First-principles data

Rb2LiTaSe4 [Fddd, #70] | r²SCAN+rVV10 | conventional cell volume (64 atoms) 2028 Å³ | volume per atom 31.69 Å³